NiAs-type MnO in P63/mmc by r2SCAN+rVV10 => unit cell volume 42.64 Å³, number of atoms in the cell 4
AcPt in Pm-3m by DFT (PBE) => unit cell volume (Z = 1) 54.36 Å³